First-principles data

## lutetium stannate in Fd-3m
a calculation of effective masses (r2SCAN on HSE06's structure, without spin-orbit coupling) results
energy separation to the next band at the valence band maximum: 0.00 eV